formula & system & theory & Curie temperature T$_{C}$ in the mean-field approximation (linear-response method) [K] & paramagnetic Curie temperature θ$_{p}$ from linear-response theory [K] & spin-wave bandwidth (linear response) [meV] \\
\hline
antiperovskite ZnCo$_{3}$N & transition: Curie & r²SCAN linear response & 610 & 610 & 409 \\